Simulation summary

LaZn [No. 221]
functional: DFT (r2SCAN)
Debye temperature Θ$_D$ from the average sound velocity: 229.2 K

H$_3$ILi$_4$ [No. 221]
functional: DFT (LDA)
Debye temperature Θ$_D$ from the average sound velocity: 411.6 K

KS$_2$Y [No. 166], (0001)-plane biaxial strain: +0.75%
functional: DFT (PBEsol)
Debye temperature Θ$_D$ from the average sound velocity: 344.7 K

AlCu$_2$Pt [No. 164]
functional: DFT (PBEsol)
Debye temperature Θ$_D$ from the average sound velocity: 355.1 K

Heusler AlCu$_2$Zr
functional: DFT (PBEsol)
Debye temperature Θ$_D$ from the average sound velocity: 373.9 K

Nb$_2$Si [No. 164]
functional: DFT (PBEsol)
Debye temperature Θ$_D$ from the average sound velocity: 326.4 K

CHf$_4$N$_3$ [No. 221]
functional: DFT (PBEsol)
Debye temperature Θ$_D$ from the average sound velocity: 536.3 K

ScYGaN3 [P3m1]
functional: DFT (PBEsol)
Debye temperature Θ$_D$ from the average sound velocity: 545.5 K

CHfNNb [No. 156]
functional: DFT (PBEsol)
Debye temperature Θ$_D$ from the average sound velocity: 573.6 K

ordered In$_{0.25}$Ga$_{0.75}$P [No. 115]
functional: DFT (PBEsol)
Debye temperature Θ$_D$ from the average sound velocity: 388.2 K

AlGaInO$_6$Sc [No. 146]
functional: DFT (LDA)
Debye temperature Θ$_D$ from the average sound velocity: 625.8 K

Zn2SeO [P-4m2]
functional: PET-OMAD-S (machine-learned potential)
Debye temperature Θ$_D$ from the average sound velocity: 298.0 K

CNNbTi [No. 123]
functional: r2SCAN+D3(BJ)
Debye temperature Θ$_D$ from the average sound velocity: 855.3 K

AlNbRh$_2$ [No. 123]
functional: DFT (PBEsol)
Debye temperature Θ$_D$ from the average sound velocity: 476.3 K

AuPdSbSn [No. 156]
functional: DFT (PBEsol)
Debye temperature Θ$_D$ from the average sound velocity: 203.9 K

AlGaN$_3$Sc [No. 156]
functional: DFT (PBE)
Debye temperature Θ$_D$ from the average sound velocity: 815.6 K

CNTaTi [No. 123]
functional: DFT (LDA)
Debye temperature Θ$_D$ from the average sound velocity: 707.5 K

Pb2NH [R-3m]
functional: DFT (PBEsol)
Debye temperature Θ$_D$ from the average sound velocity: 211.0 K

Ag$_2$CuRu [No. 156]
functional: DFT (PBEsol)
Debye temperature Θ$_D$ from the average sound velocity: 309.6 K

GeMoW [No. 160]
functional: DFT (r2SCAN)
Debye temperature Θ$_D$ from the average sound velocity: 263.9 K